DFT results

SCAN+rVV10 predicts that Te2AsPS (#12) has a unit-cell volume (Z = 4) of 489.6 Å³. r²SCAN predicts that Mg4ZrAu5 (P4/mmm) has a unit cell volume of 179.6 Å³ and a number of formula units Z of 1. r²SCAN predicts that MnZn8 (I4/mmm) has a unit cell volume (Z = 2) of 254.2 Å³. r²SCAN predicts that Mg2AuF6 (magnesium gold fluoride) (#136) has a conventional cell volume of 222.1 Å³ and a number of atoms in the cell of 18.